First-principles data

With GAM, we obtain for CsAsSTe in R3m a volume of the conventional unit cell (hexagonal axes, 12 atoms) of 398.3 Å³ and a volume per atom of 33.19 Å³.

With GGA-PBEsol, we obtain for CrFe2Pd8 in C2/m (remark: not the ground state) a volume of the conventional unit cell (22 atoms) of 308.5 Å³.

With HSE06 hybrid DFT, we obtain for AuBa₂S₂Br in R3̄m a volume of the conventional unit cell (hexagonal axes) of 688.1 Å³, a number of formula units Z of 3 and a volume per atom of 38.23 Å³.

Calculations on Mg₃CuO₄ in Pm3̄m with r2SCAN meta-GGA yield a volume of the conventional unit cell (8 atoms) of 74.08 Å³.

With r2SCAN meta-GGA, we obtain for W₂Ti₃NaN₆ in R3̄m a volume of the conventional unit cell (hexagonal axes, Z = 3) of 360.7 Å³ and a volume per atom of 10.02 Å³.

With r2SCAN meta-GGA, we obtain for ScAgS₂ in C2/m a volume of the conventional unit cell of 337.9 Å³, a number of formula units Z of 4 and a volume per atom of 21.12 Å³.

Calculations on SrCrRhP2 in I-4m2 with r2SCAN meta-GGA yield a volume of the conventional unit cell (Z = 2) of 185.2 Å³.

Calculations on AlSi₃O₃N₃ in Amm2 with r2SCAN meta-GGA yield a volume of the conventional unit cell of 214.6 Å³ and a number of formula units Z of 2.